{"formula": "NiPtCuAl", "sg": "F-43m", "xc": "r²SCAN", "remark": "elastically unstable", "density [g/cm³]": 11.3}
{"formula": "tetragonal MgPbP₂", "sg": "#122", "case": "uniaxial strain ε = +1.6% along [001]", "xc": "r²SCAN", "onset of strong absorption (10 per μm) [eV]": 1.515, "reflectance at 589 nm [%]": 35.51, "refractive index at 589 nm": 3.138, "extinction coefficient at 589 nm": 1.530, "refractive index at 193 nm": 1.528, "extinction coefficient at 193 nm": 2.170}